Calculated properties

amorphous nickel-tungsten-boron (50 at.% Ni, 22 at.% W and 28 at.% B) / r2SCAN (remark: a learned potential made the glass) / Kubo-Greenwood resistivity at 300 K 163 μΩ cm